{"formula": "Lu₂GeO₅", "sg": "C2/c, No. 15", "case": "T = 600 K", "xc": "r²SCAN", "100 × F_cubic/F_harmonic at classical thermal displacements": 21, "4ph percentage of the scattering rate of heat-carrying modes": 17, "coherences' conductivity κ_C as a percentage of total lattice thermal conductivity": 37}
{"formula": "TiMnLa₂S₆", "sg": "P2₁/c, No. 14", "case": "T = 300 K", "xc": "r²SCAN", "100 × F_cubic/F_harmonic at classical thermal displacements": 18, "4ph percentage of the scattering rate of heat-carrying modes": 11, "coherences' conductivity κ_C as a percentage of total lattice thermal conductivity": 27}
{"formula": "Sr2YRuO6", "sg": "P21/c", "case": "at 600 K", "xc": "r²SCAN", "100 × F_cubic/F_harmonic at classical thermal displacements": 21, "4ph percentage of the scattering rate of heat-carrying modes": 17, "coherences' conductivity κ_C as a percentage of total lattice thermal conductivity": 31}
{"formula": "Zr₉S₂", "sg": "I4₁/amd, No. 141", "case": "T = 600 K", "xc": "r²SCAN", "100 × F_cubic/F_harmonic at classical thermal displacements": 21, "4ph percentage of the scattering rate of heat-carrying modes": 5, "coherences' conductivity κ_C as a percentage of total lattice thermal conductivity": 17}
{"formula": "Al₂GaScO₆", "sg": "C2/c, No. 15", "case": "T = 300 K", "xc": "r²SCAN", "100 × F_cubic/F_harmonic at classical thermal displacements": 14, "4ph percentage of the scattering rate of heat-carrying modes": 7, "coherences' conductivity κ_C as a percentage of total lattice thermal conductivity": 6}
{"formula": "YBS₃", "sg": "P2₁/c, No. 14", "case": "T = 600 K", "xc": "r²SCAN", "100 × F_cubic/F_harmonic at classical thermal displacements": 23, "4ph percentage of the scattering rate of heat-carrying modes": 10, "coherences' conductivity κ_C as a percentage of total lattice thermal conductivity": 22}
{"formula": "ZrCu₂Na₂S₄", "sg": "C2/m, No. 12", "case": "T = 300 K", "xc": "r²SCAN", "100 × F_cubic/F_harmonic at classical thermal displacements": 23, "4ph percentage of the scattering rate of heat-carrying modes": 18, "coherences' conductivity κ_C as a percentage of total lattice thermal conductivity": 14}
{"formula": "GaNiO₃", "sg": "P-1, No. 2", "case": "T = 300 K", "xc": "r2SCAN+U", "100 × F_cubic/F_harmonic at classical thermal displacements": 14, "4ph percentage of the scattering rate of heat-carrying modes": 4, "coherences' conductivity κ_C as a percentage of total lattice thermal conductivity": 3}